Computed values

compound	space group	method	result
La5Ru2Te2	#64	r2SCAN+rVV10	plasma frequency 1.69 eV; root-mean-square Fermi velocity 2.00 ×10⁵ m/s; product of resistivity and mean free path 38.9 ×10⁻¹⁶ Ω m²; minimum plasma energy ħω_p 0.70 eV; largest intraband plasma frequency 2.03 eV; best-axis ρλ 26.6 ×10⁻¹⁶ Ω m²
NaCdAuTe2	#49	HSE06 hybrid DFT	calculated smallest valence-to-conduction band separation at the same k-point 1.93 eV; calculated band gap including spin-orbit coupling 1.53 eV; calculated lowest direct energy gap with spin–orbit effects 1.76 eV